DFT results

formula & symmetry & theory & result \\
\hline
beta-Cu$_3$V$_2$O$_8$ & - & r²SCAN+U & cell volume V 298.2 Å³; number of formula units Z 2 \\
W$_2$CuRh & Pmm2 & PET-OMat-S (machine-learned potential) & cell volume V 58.21 Å³; number of atoms in the cell 4 \\
Ca$_2$Ga$_3$Ge & Cm & r²SCAN-L & cell volume V 254.4 Å³; number of formula units Z 2; volume per atom 21.20 Å³ \\
Pd$_2$AgHg & P4/mmm & HSE12s & cell volume V 67.73 Å³; number of atoms in the cell 4 \\
Mg$_6$Se$_5$S & C2/m & r²SCAN & cell volume V (24 atoms) 480.2 Å³ \\
SnGeSe$_2$ & Pmn2$_1$ & LDA & cell volume V (8 atoms) 187.3 Å³; volume per atom 23.42 Å³ \\
Ag$_2$Al$_3$ & P-3m1 & EAM (force field) & cell volume V (Z = 1) 96.55 Å³ \\
Mg2CdZnO4 & P-4m2 & rMS-RPBEl & cell volume V 106.8 Å³; number of atoms in the cell 8; volume per atom 13.35 Å³ \\